Calculated properties

Compound; Symmetry; Theory; Unit-cell volume (88 atoms) [Å³]; Volume per atom [Å³]
EuMg3(BF4)8; C2/m; r2SCAN+rVV10; 1026; 11.66